DFT results

Compound, Space group, Functional, Remark, Result
orthorhombic NbMoB (niobium molybdenum boride), "Cmcm, orthorhombic", PET-OMat-S (machine-learned potential), -, volume of the conventional unit cell 156.0 Å³; number of formula units Z 4
rhombohedral BaPbF4 (barium lead fluoride), "R-3m, rhombohedral", r²SCAN, -, "volume of the conventional unit cell (hexagonal axes, 18 atoms) 333.4 Å³"
tetragonal TiCo4Ge3 (titanium cobalt germanide), "I4/mmm, tetragonal", PET-OMat-S (machine-learned potential), -, volume of the conventional unit cell (16 atoms) 199.1 Å³; volume per atom 12.45 Å³
monoclinic SbGa3PAs3, "Pm, monoclinic", PBEsol, -, volume of the conventional unit cell 181.9 Å³; number of atoms in the cell 8
monoclinic Cu5InF8 (copper indium fluoride), "C2/m, monoclinic", r²SCAN, doubtful: it relaxed to a cell whose proportions differ from the given one's by over 8%, volume of the conventional unit cell 384.2 Å³; number of atoms in the cell 28; volume per atom 13.72 Å³
rhombohedral intermetallic Sc2Ni3Cu3, "R32, rhombohedral", PET-OMat-S (machine-learned potential), -, volume of the conventional unit cell (hexagonal axes) 329.3 Å³; number of atoms in the cell 24
orthorhombic intermetallic TaOs, "Cmcm, orthorhombic", PBE, -, volume of the conventional unit cell 133.7 Å³; number of formula units Z 4; volume per atom 16.71 Å³
fcc Fe, "Fm-3m, cubic", AM05, -, volume of the conventional unit cell 45.08 Å³; number of atoms in the cell 4; volume per atom 11.27 Å³
orthorhombic intermetallic Ce4CuPt3In2, "Amm2, orthorhombic", r²SCAN, -, volume of the conventional unit cell 455.1 Å³; number of formula units Z 2; volume per atom 22.76 Å³
cubic K2TeCl6, -, PBE, -, volume of the conventional unit cell 1125 Å³; number of atoms in the cell 36
hexagonal CaTmNiGe3 (calcium thulium nickel germanide), "P6/mmm, hexagonal", r²SCAN, -, volume of the conventional unit cell 715.7 Å³; number of atoms in the cell 36; volume per atom 19.88 Å³
monoclinic CsAgFeCl6 (cesium silver iron chloride), "C2, monoclinic", r2SCAN+U+rVV10, -, volume of the conventional unit cell (Z = 2) 558.4 Å³
tetragonal intermetallic NaLiMnBi3, "P4/nmm, tetragonal", r2SCAN+rVV10, -, volume of the conventional unit cell 316.7 Å³; number of atoms in the cell 12
LaNi3Cu2, P6/mmm, PBEsol, -, volume of the conventional unit cell (Z = 1) 84.94 Å³; volume per atom 14.16 Å³
monoclinic intermetallic In2Sn, "C2/m, monoclinic", r²SCAN, -, volume of the conventional unit cell 321.2 Å³; number of atoms in the cell 12; volume per atom 26.76 Å³
Be2Zn, Fd-3m, HSE06, -, volume of the conventional unit cell 239.7 Å³; number of formula units Z 8; volume per atom 9.989 Å³
orthorhombic ZrTiSi4 (zirconium titanium silicide), "F222, orthorhombic", PBE, -, volume of the conventional unit cell 371.4 Å³; number of formula units Z 4; volume per atom 15.48 Å³
HfPd, P4/nmm, PBEsol, -, volume of the conventional unit cell (4 atoms) 70.57 Å³
trigonal Pb2MgSe3 (lead magnesium selenide), "P-3m1, trigonal", PBE, -, volume of the conventional unit cell (Z = 1) 161.8 Å³
orthorhombic RuCoNiSi6 (ruthenium cobalt nickel silicide), "Imm2, orthorhombic", PBE, -, volume of the conventional unit cell (Z = 2) 246.6 Å³
triclinic CuHg2GaSe2S2, "P1, triclinic", r²SCAN, -, volume of the conventional unit cell 188.9 Å³; number of atoms in the cell 8; volume per atom 23.61 Å³
orthorhombic Y5In2Ge2 (yttrium indium germanide), "Cmce, orthorhombic", r²SCAN, -, volume of the conventional unit cell (Z = 4) 960.5 Å³
tetragonal LaRh2Zn2B (lanthanum rhodium zinc boride), "P4/mmm, tetragonal", MACE-MPA-0 (machine-learned potential), -, volume of the conventional unit cell 101.1 Å³; number of formula units Z 1
orthorhombic CoHPO3·H2O, "Pca21, orthorhombic", r2SCAN+rVV10, -, volume of the conventional unit cell 699.8 Å³; number of formula units Z 8